DFT results

K$_7$Ni$_4$S$_2$F$_7$ (Cmmm) / r2SCAN / unit cell volume (Z = 2): 734.0 Å³
Ca2SnO4 (Pbam) / PET-MAD-S 1.6 (machine-learned potential) / unit-cell volume: 182.4 Å³ / number of atoms in the cell: 14 / volume per atom: 13.03 Å³
CsKSe (P4/nmm) / sX-LDA / unit cell volume: 220.7 Å³ / number of formula units Z: 2
HfTi$_3$O$_8$ (Immm) / PET-OMAD-S (machine-learned potential) / unit-cell volume: 259.7 Å³ / number of formula units Z: 2 / volume per atom: 10.82 Å³
Al$_4$NPAs$_2$ (P$\bar{4}$2m) / LDA / unit-cell volume (Z = 1): 143.5 Å³ / volume per atom: 17.94 Å³
Ba2Sn2Se3Te3 (Cm) / PBEsol / unit-cell volume: 670.8 Å³ / number of formula units Z: 2
Cd$_6$Au (R$\bar{3}$) / r2SCAN / unit cell volume (hexagonal axes, 21 atoms): 450.2 Å³
InGa2O4F (R3m) / r2SCAN+rVV10 / unit cell volume (hexagonal axes, Z = 3): 292.3 Å³
K$_2$Au$_2$SbTe (P$\bar{6}$m2) / r2SCAN+rVV10 / volume of the conventional unit cell: 184.9 Å³ / number of atoms in the cell: 6
inverse perovskite Sc$_3$InN / rMS-RPBEl / volume of the conventional unit cell (5 atoms): 90.58 Å³
La$_4$Sn$_2$N (P2$_1$/m) / r2SCAN / unit cell volume (14 atoms): 442.8 Å³ / volume per atom: 31.63 Å³
Li$_2$Mg$_6$Pd (P$\bar{3}$m1) / r2SCAN / cell volume V (Z = 1): 173.4 Å³
CuFeAu$_2$O$_6$ (C2/c) / r2SCAN+U / conventional cell volume: 464.0 Å³ / number of atoms in the cell: 40
TaMoN (P3m1) / SevenNet-l3i5 (machine-learned potential) / cell volume (3 atoms): 38.32 Å³
ZrSi (zirconium monosilicide) (Fm$\bar{3}$m) / PBE / conventional cell volume (Z = 4): 157.1 Å³
Ga$_2$PAs (P3m1) / GFN1-xTB (tight binding) / unit cell volume: 92.76 Å³ / number of formula units Z: 1 / volume per atom: 23.19 Å³
tetragonal WCsAsO6 (P4122) / r2SCAN / unit-cell volume (Z = 4): 490.0 Å³
Mo3Al3Co2 (Pmm2) / PBEsol / unit cell volume (Z = 1): 110.1 Å³
ZB indium monophosphide / LDA / volume of the conventional unit cell (8 atoms): 200.9 Å³ / volume per atom: 25.11 Å³
Bi$_2$PbSnO$_6$ (R$\bar{3}$) / PET-MAD-S 1.6 (machine-learned potential) / unit-cell volume (hexagonal axes, 30 atoms): 489.5 Å³ / volume per atom: 16.32 Å³
monoclinic Ta2ScLaO8 (P2) / SevenNet-l3i5 (machine-learned potential) / conventional cell volume: 157.8 Å³ / number of formula units Z: 1 / volume per atom: 13.15 Å³
Na$_2$SnI$_4$ (Cmmm) / LDA / cell volume (Z = 2): 483.6 Å³
Hf$_2$O (Pnnm) / SevenNet-l3i5 (machine-learned potential) / cell volume V (6 atoms): 92.40 Å³
Cd$_3$PAs (P$\bar{6}$m2) / PBE+D3 / unit cell volume (Z = 1): 129.6 Å³ / volume per atom: 25.91 Å³